DFT results

Task: estimate the CHGNet 0.3.0 (machine-learned potential) result for rutile SnO2 in P42/mnm.
Answer: volume of the conventional unit cell 75.56 Å³ and number of atoms in the cell 6

Task: estimate the DFT (r2SCAN) result for SnIrSr in P4/nmm.
Answer: cell volume (6 atoms) 153.8 Å³ and volume per atom 25.63 Å³

Q: What does MACE-MPA-0 (machine-learned potential) give for Pd6RbK3Te8 in C2?
A: The unit cell volume is 1115 Å³ and the number of formula units Z is 2.

Task: estimate the r²SCAN+U result for Fe3MgB8O16 in C2.
Answer: conventional cell volume (Z = 2) 450.8 Å³ and volume per atom 8.050 Å³

Task: estimate the HSEsol result for Rh6Ru2Cr in C2/m.
Answer: conventional cell volume 232.3 Å³ and number of atoms in the cell 18

Task: estimate the MACE-MPA-0 (machine-learned potential) result for NbZrSn2O6 in Pmm2.
Answer: volume of the unit cell (10 atoms) 150.6 Å³ and volume per atom 15.06 Å³

Task: estimate the DFT (r2SCAN) result for LiLaSb2 in P4/nmm.
Answer: volume of the unit cell (Z = 2) 215.8 Å³

Task: estimate the DFT (r2SCAN) result for TcAlCaO6 in F-43m.
Answer: cell volume V 412.6 Å³ and number of formula units Z 4

Task: estimate the DFT (PBEsol) result for CoFe3S6 in R-3.
Answer: unit cell volume (hexagonal axes) 410.9 Å³ and number of formula units Z 3

Q: What does AM05 give for B1 ZrN?
A: The unit cell volume (Z = 4) is 94.69 Å³.

Task: estimate the MACE-MPA-0 (machine-learned potential) result for rutile CrO2 in P42/mnm (remark: not the ground state).
Answer: cell volume V (Z = 2) 60.42 Å³

Q: What does DFT (r2SCAN) give for CuLi3SiO4 in Fmm2?
A: The unit cell volume is 339.1 Å³ and the number of atoms in the cell is 36.

Q: What does DFT (r2SCAN) give for Ni2ZrAl in Fm-3m?
A: The unit cell volume (16 atoms) is 225.0 Å³.

Task: estimate the rev-vdW-DF2 result for AuAs in P4/nmm.
Answer: cell volume V (Z = 2) 78.35 Å³ and volume per atom 19.59 Å³

Q: What does r²SCANh give for Zn2SiS4 in P-42m?
A: The volume of the conventional unit cell is 141.1 Å³ and the number of atoms in the cell is 7.

Q: What does DFT (PBEsol) give for Ag4TiSc in P4/mmm?
A: The cell volume is 103.1 Å³ and the number of atoms in the cell is 6.